Compound  Space group  Functional  Result
hexagonal Ni3InSn2  P6/mmm  r2SCAN  unit cell volume (6 atoms) 102.1 Å³; volume per atom 17.01 Å³
rhombohedral Pb4CdSe2Te3  R3m  MACE-MPA-0 (machine-learned potential)  unit cell volume (hexagonal axes, Z = 3) 955.1 Å³
monoclinic In5As3Sb2  Cm  PBEsol+D3(BJ)  unit-cell volume 604.2 Å³; number of formula units Z 2
tetragonal LuScCu4O8  I-4  HISS  unit-cell volume (Z = 2) 283.4 Å³; volume per atom 10.12 Å³
hexagonal Ag3AlB8  P6/mmm  MS-B86bl  volume of the conventional unit cell (12 atoms) 120.5 Å³
orthorhombic WZrTi2N2  Amm2  PBEsol  unit cell volume 153.7 Å³; number of atoms in the cell 12
orthorhombic Cu2WS2Se2  Fmm2  PBE+D3(BJ)  cell volume V (28 atoms) 606.1 Å³; volume per atom 21.65 Å³
CdZnS2  P3m1  PET-OMat-S (machine-learned potential)  unit cell volume (12 atoms) 277.3 Å³; volume per atom 23.11 Å³
orthorhombic GaBN2  Aem2  r²SCAN+rVV10  unit cell volume (Z = 4) 170.3 Å³
tetragonal Mg2MnIr5B2  P4/mbm  r2SCAN  unit-cell volume (Z = 2) 258.4 Å³
cubic Cs2CaNiF6  Fm-3m  r2SCAN  volume of the conventional unit cell 652.0 Å³; number of formula units Z 4; volume per atom 16.30 Å³
AgTePSe  R3m  PET-MAD-S 1.6 (machine-learned potential)  conventional cell volume (hexagonal axes) 332.6 Å³; number of atoms in the cell 12
orthorhombic Ga4NAs3  Pmm2  PET-OMat-S (machine-learned potential)  unit cell volume (8 atoms) 161.7 Å³
orthorhombic GeVF4  Pmn2_1  r²SCAN+U  cell volume (Z = 2) 165.6 Å³
monoclinic Ba6Ag2AuO  P2_1/c  r2SCAN  cell volume V (20 atoms) 751.6 Å³
LiBiO3  R-3  r2SCAN  conventional cell volume (hexagonal axes, 30 atoms) 373.0 Å³; volume per atom 12.43 Å³
rhombohedral Ni3Ag2AuIn6  R-3  BEEF-vdW  unit cell volume (hexagonal axes) 768.1 Å³; number of atoms in the cell 36; volume per atom 21.34 Å³
tetragonal Rb2HgGeSe4  I-42m  PBEsol  conventional cell volume (Z = 2) 463.0 Å³; volume per atom 28.94 Å³
chalcopyrite lithium gallium ditelluride  I-42d  LDA  cell volume V 452.1 Å³; number of formula units Z 4
orthorhombic IGZO  Cmcm  r2SCAN  unit cell volume 333.5 Å³; number of atoms in the cell 28
monoclinic ZrSHBr  Cm  rVV10  cell volume 147.1 Å³; number of formula units Z 2; volume per atom 18.39 Å³
rhombohedral RbLuTa2O7  R3  r2SCAN  unit-cell volume (hexagonal axes) 664.3 Å³; number of formula units Z 3
orthorhombic CsKLiBr3  Cmcm  r²SCAN+rVV10  unit cell volume (24 atoms) 840.7 Å³; volume per atom 35.03 Å³
monoclinic Ga3AlSb4  Pc  LDA  volume of the unit cell 448.7 Å³; number of formula units Z 2